Calculated properties

BaPt₂Sb₂ in No. 12 | r2SCAN+rVV10 | Sb 5p PDOS per atom integrated over occupied states 3.6 | barycentre of the filled part of the Sb 5p band referenced to the Fermi energy -3.55 eV
Y₂Fe₁₅Al₂ in No. 166 | DFT-r2SCAN | N(EF) 0.61 per eV per atom
La₆Rh₃Au in No. 11 | DFT-r2SCAN | modulus of rigidity 13.0 GPa | tensile modulus 35.6 GPa | Poisson's ratio 0.37 | calculated density 7.49 g cm⁻³ | bulk modulus of elasticity 43.5 GPa | universal anisotropy index A^U 1.2
InAlN2 in Pmc21, Mg on In's site | DD-RSH-CAM (remark: further charges may be stable) | acceptor ionization energy (0/-) 0.87 eV | E_CBM - E(0/-) 2.02 eV
CuAsF₆ (copper(I) hexafluoroarsenate) in No. 148, (0001) slab | DFT-r2SCAN (remark: may be polar) | γ_surf 0.19 J/m2
ScZn₄Al in No. 12 | DFT-r2SCAN | elastic stiffness constant C44 12.0 GPa | elastic stiffness constant C55 33.9 GPa | elastic stiffness constant C66 63.4 GPa | elastic stiffness constant C15 24.8 GPa | elastic stiffness constant C25 2.9 GPa | elastic stiffness constant C35 -11.9 GPa
Zr₂Co₂Ni in No. 15 | DFT-r2SCAN | ⟨q_Bader⟩(Zr) 1.42 e | ⟨q_Bader⟩(Co) -1.00 e | ⟨q_Bader⟩(Ni) -0.84 e
AcScGa₂O₆ in No. 148 | DFT-HSE06 | computed minimum direct band gap 4.92 eV | computed band gap including spin-orbit coupling 4.83 eV | computed spin-orbit-corrected direct band-gap energy 4.84 eV
BaSb2Se4 in P21/c, Sb on Se's site, site 4e at 0.4 0.08 0.4 | DD-RSH-CAM (remark: further charges may be stable) | E(2+/+) - E_VBM 0.18 eV | E_CBM - E(2+/+) 1.55 eV | E(+/-) - E_VBM 0.65 eV | E_CBM - E(+/-) 1.08 eV
LaY₂GaC in No. 123 | DFT-r2SCAN | N_5d(EF) of La in states/(eV·La atom) 0.21 | N_4f(EF) of La in states/(eV·La atom) 0.022 | N_4d(EF) of Y in states/(eV·Y atom) 0.27 | N_4s(EF) of Ga in states/(eV·Ga atom) 0.004 | N_4p(EF) of Ga in states/(eV·Ga atom) 0.38 | N_2p(EF) of C in states/(eV·C atom) 0.11
Ru₃Sb in No. 194 | DFT-PBEsol | bulk modulus 257 GPa
CaMnRuP₂ in No. 119 | DFT-r2SCAN | bulk modulus 105 GPa